Simulation summary

According to r2SCAN + SOC, ordered Mg<sub>0.5</sub>Zn<sub>0.5</sub>Te [#160] has a thermopower S (undoped, T = 900 K) of -606 uV/K.
At the r²SCAN level, Mo<sub>2</sub>RuB<sub>2</sub> [#58] shows a 44 component of the elastic stiffness tensor in Voigt notation of 207 GPa, a 55 component of the elastic stiffness tensor in Voigt notation of 210 GPa and a 66 component of the elastic stiffness tensor in Voigt notation of 126 GPa.
According to r2SCAN+rVV10, monolayer PtS2 on WSi2(110) (remark: the sheet didn't stay whole) has a work per unit area to rigidly separate the interface of 1.999 J/m^2, an interfacial separation d<sub>int</sub> of 2.329 Å, a contact work function of 4.316 eV and a VL shift on addition of the two-dimensional layer of 1.255 eV.
At the HSE06 level, CaZrSiGeO7 [P1] (-2.4% biaxial strain in the (001) plane) shows an atomic volume of 12.6 A^3/atom.
At the r²SCAN level, the 121Sb Mössbauer spectrum of Ba2Pd4Sn3Sb [P-4m2] shows an isomer shift at Sb nuclei (InSb standard) of 0.09 mm/s, a Mössbauer quadrupole coupling of antimony of 8.83 mm/s, an electric field gradient V<sub>zz</sub> at Sb of -20.1 ×10²¹ V/m² and a Sb-site field-gradient asymmetry parameter of 0.00.
According to r²SCAN, ZrPdCu [I4mm] has a formation energy per atom of -0.51 eV atom⁻¹.
At the r2SCAN+U level, CuCoCrO<sub>4</sub> [#91] (600 K) shows a phonon frequency below which 50% of the heat is carried for a grain size of 100 nm of 126 1/cm and a phonon frequency below which 90% of the heat is carried for a grain size of 100 nm of 325 1/cm.
According to r2SCAN+rVV10, LiGe3SbTe5 [R3m] has a r2SCAN Boltzmann-transport lattice thermal conductivity κ<sub>l</sub> along the best-conducting direction at room temperature of 1.25 W/(m K) and a gain in phonon thermal conductivity at room temperature on removing isotope scattering (r2SCAN with a dispersion correction) of 0.7 %.